crystal & symmetry & case & theory & remark & result \\
\hline
SrAu₄Sn₁₂ & #204 & - & r2SCAN & - & permittivity at 633 nm (ε1) -12; permittivity at 633 nm (ε2) 34 \\
ordered PbZr₀.₂₅Ti₀.₇₅O₃ & #107 & - & r2SCAN & - & rms displacement at 298 K (O, c) 0.097 Å; rms displacement at 298 K (O, perpendicular to c) 0.093 Å \\
Nb₃AlC & #63 & - & r2SCAN & - & interband ε2 (0.5 eV) 47; interband ε2 (0.75 eV) 38; interband ε2 (1 eV) 32; interband ε2 (1.25 eV) 28; interband ε2 (1.5 eV) 29; interband ε2 (2 eV) 22 \\
CaTi₂O₅ & #59 & - & r2SCAN & - & bulk modulus 72 GPa \\
ordered Cu₄Te₀.₅S₂.₅ & #216 & - & r2SCAN & - & nearest neighbours (Cu–S) 2.25 Å; nearest neighbours (Cu–Te) 2.53 Å \\
K₂Hg₂TeO₆ & #12 & - & r2SCAN & - & energy above hull 37 meV/atom; cohesive energy 3.10 eV/atom; density 6.44 g/cm³; formation energy with spin-orbit coupling -1.090 eV/atom \\
Cd₂MnBr₆ & #162 & - & r²SCAN+U+rVV10 & - & nearest neighbours (Mn–Br) 2.71 Å; nearest neighbours (Cd–Br) 2.78 Å \\
C₆H₂₄F₂N₁₂O₁₀P₂ & #1 & - & r²SCAN+rVV10 & - & formation energy -0.86 eV/atom \\
TlCoNbS₃ & #11 & - & r2SCAN & - & mean Bader charge (Tl) 0.65 e; mean Bader charge (Co) 0.48 e; mean Bader charge (Nb) 1.79 e; mean Bader charge (S) -0.97 e \\
amorphous Si58B42 oxide & - & - & r²SCAN+rVV10 & a learned potential made the glass; the cells have voids & Cahill-Pohl minimum thermal conductivity at 300 K 0.92 W/(m K); Cahill-Pohl minimum thermal conductivity at high temperature 1.0 W/(m K); longitudinal speed of sound 4.93 km/s; transverse speed of sound 2.92 km/s \\
bismuth iron oxide & #12 & - & r²SCAN+U & - & electron effective mass 6.30 m_e \\
SrS(100) (Fm-3m)/Zn₂SnO₄(001) (Imma) [spinel (100)] heterojunction & - & - & r²SCAN+rVV10 with HSE06 band edges & - & valence offset (film less substrate) 1.11 eV; conduction offset (film less substrate) 1.71 eV \\
Mg₂ZnTe₃ & #9 & magnesium interstitial, at the allowed chemical potentials that minimize its formation energy & r²SCAN+rVV10 with HSE06 band edges & - & formation energy with Fermi level at valence band top (charge +2) -1.10 eV; formation energy with Fermi level at valence band top (charge 0) 3.74 eV \\
monoclinic monocalcium gallate & - & - & r2SCAN & - & elastic constant (C11) 116 GPa; elastic constant (C12) 50.3 GPa; elastic constant (C13) 58.3 GPa; elastic constant (C22) 146 GPa; elastic constant (C23) 56.1 GPa; elastic constant (C33) 179 GPa \\
BaCoNiP₂ & #119 & (100) face, 3.8 Å thick film & PBEsol & - & work function 4.54 eV \\
MgMnNi₄ & #216 & - & r²SCAN with spin–orbit coupling & - & spin magnetisation 0.94 T \\
La₆FeRuBi₂ & #160 & - & r2SCAN & - & formation energy -0.54 eV/atom \\
ScCu₄ZnAl₂ & #166 & - & r2SCAN & - & plasma frequency 5.86 eV; rms Fermi velocity 6.44 ×10⁵ m/s; resistivity times mean free path 9.88 ×10⁻¹⁶ Ω m²; lowest plasma frequency 5.58 eV; highest plasma frequency 6.37 eV; resistivity times mean free path along best axis 8.47 ×10⁻¹⁶ Ω m² \\
C18H10BF2N3 & P-1 & - & r²SCAN+rVV10 & - & mean Bader charge (C) 0.16 e; mean Bader charge (H) 0.09 e; mean Bader charge (B) 2.43 e; mean Bader charge (N) -1.45 e; mean Bader charge (F) -0.86 e \\
indium selenobromide & #186 & - & r²SCAN+D3(BJ) & - & hole mass (harmonic mean over directions) 0.599 m_e \\
Cu₂InBSe₄ & #82 & (100) face & r2SCAN & - & surface energy 0.62 J/m2 \\
V6CuTeSe & P-6 & - & PBEsol & - & density of states within about 0.2 eV of the Fermi level 0.892 states/eV per atom \\
Sc₅RhIn₄ & #123 & - & r2SCAN & - & resistivity times mean free path along worst axis 24.0 ×10⁻¹⁶ Ω m²; spin polarisation of current -5 % \\
Sr₂ZnSb₂ & #36 & - & r²SCAN and r²SCAN+rVV10 & signs depend on the cell's orientation & ions' part of the Pockels coefficient (r33) -1.27 pm/V; ions' part of the Pockels coefficient (r42) -0.52 pm/V; ions' part of the Pockels coefficient (r13) 0.16 pm/V; ions' part of the Pockels coefficient (r51) 0.05 pm/V; ions' part of the Pockels coefficient (r23) 0.43 pm/V \\
half-Heusler FeZrTe & - & p-type carriers & HSE06 with spin–orbit coupling & - & Seebeck coefficient at 900 K (doping 1e+18 per cm³) 805 μV/K; Seebeck coefficient at 900 K (doping 1e+19 per cm³) 607 μV/K; Seebeck coefficient at 900 K (doping 1e+20 per cm³) 409 μV/K; Seebeck coefficient at 900 K (doping 1e+21 per cm³) 218 μV/K \\
GeTe(11-20) (R3m)/ZnGeP₂(110) (I-42d) heterojunction & - & - & r²SCAN+rVV10 with HSE06 band edges & - & conduction offset (film less substrate) -0.49 eV \\
SbSeO & #139 & lattice fixed to that of SbSO & HSE06 & - & lowest optical phonon at the zone centre (negative if imaginary) -81.51 cm⁻¹ \\
magnesium zirconium trioxide & #167 & - & HSE06 & - & formation energy -3.19 eV/atom \\
Nb₁₀Ge₆C & #162 & - & r2SCAN & - & electrons per atom (filled shells, Nb 4d) 4.3; band centre from the Fermi level (filled shells, Nb 4d) -2.86 eV; electrons per atom (filled shells, Ge 4s) 1.2; band centre from the Fermi level (filled shells, Ge 4s) -9.85 eV; electrons per atom (filled shells, Ge 4p) 2.8; band centre from the Fermi level (filled shells, Ge 4p) -3.88 eV \\
ScHfAl2 & Cmmm & - & r2SCAN & - & magnetic moment 0.00 μB/atom \\
ordered LaAgGe₀.₅Si₀.₅ & #187 & - & r2SCAN & - & mean Bader basin volume (La) 22.8 Å³; mean Bader basin volume (Ag) 22.9 Å³; mean Bader basin volume (Ge) 26.2 Å³; mean Bader basin volume (Si) 25.9 Å³ \\
Ni₂NbBO₆ & #62 & - & r²SCAN+U & - & magnetic moment 0.00 μB/atom \\